* C8H8ClN3S in P-1: r2SCAN+rVV10 single-crystal elastic constant C11 30.2 GPa, single-crystal elastic constant C12 9.3 GPa, single-crystal elastic constant C13 21.8 GPa, single-crystal elastic constant C22 19.2 GPa, single-crystal elastic constant C23 6.4 GPa, single-crystal elastic constant C33 33.1 GPa
* Ga4CuY in Cmcm: r2SCAN meta-GGA single-crystal elastic constant C44 16.2 GPa, single-crystal elastic constant C55 48.8 GPa, single-crystal elastic constant C66 30.4 GPa
* Cr2MnC in Cmcm: r2SCAN meta-GGA single-crystal elastic constant C44 124 GPa, single-crystal elastic constant C55 179 GPa, single-crystal elastic constant C66 121 GPa
* SrMnAs2O8 in C2/m: r2SCAN+U single-crystal elastic constant C44 56.9 GPa, single-crystal elastic constant C55 47.3 GPa, single-crystal elastic constant C66 48.4 GPa, single-crystal elastic constant C15 -20.0 GPa, single-crystal elastic constant C25 -19.2 GPa, single-crystal elastic constant C35 -17.0 GPa
* BiLa6P2Se3 in C2/m: r2SCAN+rVV10 single-crystal elastic constant C44 72.1 GPa, single-crystal elastic constant C55 32.5 GPa, single-crystal elastic constant C66 28.1 GPa, single-crystal elastic constant C15 20.6 GPa, single-crystal elastic constant C25 -10.5 GPa, single-crystal elastic constant C35 -7.3 GPa
* Cr5P4O16 in P-1: r2SCAN+U single-crystal elastic constant C11 140 GPa, single-crystal elastic constant C12 70.6 GPa, single-crystal elastic constant C13 61.0 GPa, single-crystal elastic constant C22 189 GPa, single-crystal elastic constant C23 51.8 GPa, single-crystal elastic constant C33 170 GPa
* Zn3CaBa in Cmcm: r2SCAN meta-GGA single-crystal elastic constant C44 9.8 GPa, single-crystal elastic constant C55 8.6 GPa, single-crystal elastic constant C66 14.1 GPa
* BaHfGe2O7 in C2: r2SCAN meta-GGA single-crystal elastic constant C46 18.7 GPa
* Al3Te4 in R-3m: r2SCAN+rVV10 single-crystal elastic constant C11 95.5 GPa, single-crystal elastic constant C12 35.1 GPa, single-crystal elastic constant C13 14.3 GPa, single-crystal elastic constant C33 43.0 GPa, single-crystal elastic constant C44 11.9 GPa, single-crystal elastic constant C14 -1.1 GPa
* Sn2O3 (tin sesquioxide) in C2/m: r2SCAN+rVV10 single-crystal elastic constant C46 28.6 GPa
* Hg3Te2IBr in C2/m: r2SCAN+rVV10 single-crystal elastic constant C44 11.6 GPa, single-crystal elastic constant C55 11.3 GPa, single-crystal elastic constant C66 9.4 GPa, single-crystal elastic constant C15 0.2 GPa, single-crystal elastic constant C25 0.2 GPa, single-crystal elastic constant C35 -1.6 GPa
* TaZr2Te6 in C2/m: r2SCAN+rVV10 single-crystal elastic constant C46 10.1 GPa
* C5H9Al3FN2O12P3 in P-1: r2SCAN+rVV10 single-crystal elastic constant C45 0.8 GPa, single-crystal elastic constant C46 -0.6 GPa, single-crystal elastic constant C56 4.6 GPa
* TiW in Pmmn: r2SCAN meta-GGA single-crystal elastic constant C44 84.4 GPa, single-crystal elastic constant C55 65.1 GPa, single-crystal elastic constant C66 55.3 GPa
* Au3Ag2Pd3 in Immm: r2SCAN meta-GGA single-crystal elastic constant C11 185 GPa, single-crystal elastic constant C12 137 GPa, single-crystal elastic constant C13 136 GPa, single-crystal elastic constant C22 187 GPa, single-crystal elastic constant C23 126 GPa, single-crystal elastic constant C33 188 GPa
* IrPdSr2O6 in C2/m: r2SCAN meta-GGA single-crystal elastic constant C44 81.1 GPa, single-crystal elastic constant C55 24.2 GPa, single-crystal elastic constant C66 16.7 GPa, single-crystal elastic constant C15 -2.8 GPa, single-crystal elastic constant C25 6.3 GPa, single-crystal elastic constant C35 31.8 GPa
* ε-InAu3: r2SCAN meta-GGA single-crystal elastic constant C44 19.1 GPa, single-crystal elastic constant C55 28.3 GPa, single-crystal elastic constant C66 27.1 GPa
* Al5Pt4Sr2 in Fmmm: r2SCAN meta-GGA single-crystal elastic constant C11 117 GPa, single-crystal elastic constant C12 61.9 GPa, single-crystal elastic constant C13 75.0 GPa, single-crystal elastic constant C22 82.4 GPa, single-crystal elastic constant C23 91.5 GPa, single-crystal elastic constant C33 155 GPa
* IrRhLa2 in Amm2: r2SCAN meta-GGA single-crystal elastic constant C11 119 GPa, single-crystal elastic constant C12 76.9 GPa, single-crystal elastic constant C13 82.9 GPa, single-crystal elastic constant C22 127 GPa, single-crystal elastic constant C23 64.4 GPa, single-crystal elastic constant C33 99.5 GPa
* BiFeO(AsO4) in P-1: r2SCAN+U single-crystal elastic constant C24 9.7 GPa, single-crystal elastic constant C25 5.6 GPa, single-crystal elastic constant C26 -27.9 GPa, single-crystal elastic constant C34 1.3 GPa, single-crystal elastic constant C35 16.0 GPa, single-crystal elastic constant C36 12.6 GPa
* GaVTaC in P63mc: r2SCAN meta-GGA single-crystal elastic constant C11 343 GPa, single-crystal elastic constant C12 104 GPa, single-crystal elastic constant C13 138 GPa, single-crystal elastic constant C33 314 GPa, single-crystal elastic constant C44 150 GPa
* As2P in Cm: r2SCAN+rVV10 and r2SCAN single-crystal elastic constant C46 6.1 GPa
* defect chalcopyrite zinc thiogallate in I-4: r2SCAN meta-GGA single-crystal elastic constant C11 75.0 GPa, single-crystal elastic constant C12 35.9 GPa, single-crystal elastic constant C13 40.0 GPa, single-crystal elastic constant C33 81.8 GPa, single-crystal elastic constant C44 45.0 GPa, single-crystal elastic constant C66 44.4 GPa
* MnFe2P3O12 in C2/c: r2SCAN+U single-crystal elastic constant C11 160 GPa, single-crystal elastic constant C12 91.4 GPa, single-crystal elastic constant C13 62.0 GPa, single-crystal elastic constant C22 261 GPa, single-crystal elastic constant C23 99.6 GPa, single-crystal elastic constant C33 172 GPa